DFT results

With PET-OMAD-S (machine-learned potential), we obtain for TaNb2Cu6In3 (Cmmm) a conventional cell volume of 367.8 Å³, a number of atoms in the cell of 24 and a volume per atom of 15.33 Å³.
Calculations on CdInLa₂ (P4/mmm) with PET-MAD-S 1.6 (machine-learned potential) yield a conventional cell volume (Z = 1) of 120.8 Å³ and a volume per atom of 30.20 Å³.
Calculations on AgPtGa8 (C222) with PBEsol yield a conventional cell volume (20 atoms) of 356.4 Å³ and a volume per atom of 17.82 Å³.
Calculations on MoWS₂O₂ (Cmmm) with PBEsol yield a conventional cell volume (12 atoms) of 168.9 Å³.
Calculations on LiAgBi2ZrO4Se2 (I-4m2) with PBEsol yield a conventional cell volume of 347.0 Å³, a number of formula units Z of 2 and a volume per atom of 15.77 Å³.
With PET-OMat-S (machine-learned potential), we obtain for Al₂CoIr₂VTi₂ (I4̄) a conventional cell volume of 450.7 Å³ and a number of formula units Z of 4.
With r2SCAN, we obtain for HfTiSi4 (C2/m) a conventional cell volume (24 atoms) of 365.6 Å³.
With r2SCAN, we obtain for MnTa (I4₁/amd) a conventional cell volume of 735.4 Å³ and a number of atoms in the cell of 48.
With LDA, we obtain for α-SnO (P4/nmm) a conventional cell volume (4 atoms) of 67.74 Å³.
Calculations on InSc₂S (P6₃/mmc) with LDA yield a conventional cell volume (Z = 2) of 157.6 Å³.
Calculations on fluorite-type Sn₂Pt with r2SCAN yield a conventional cell volume of 272.6 Å³, a number of atoms in the cell of 12 and a volume per atom of 22.72 Å³.
With PBE, we obtain for ZnPbSSe (P6₃mc) a conventional cell volume of 211.6 Å³, a number of formula units Z of 2 and a volume per atom of 26.46 Å³.
With MACE-MPA-0 (machine-learned potential), we obtain for Sb₂FeAlO₆ (C2/m) a conventional cell volume of 245.4 Å³ and a number of formula units Z of 2.
Calculations on SrPbDyTaO6 (P21/c) with r2SCAN yield a conventional cell volume of 576.8 Å³ and a number of formula units Z of 4.
With PBEsol, we obtain for Ir₂V₄NbZr (Pm) a conventional cell volume (8 atoms) of 118.4 Å³.
Calculations on BaHgSn (P-6m2) with LDA yield a conventional cell volume of 96.35 Å³ and a number of atoms in the cell of 3.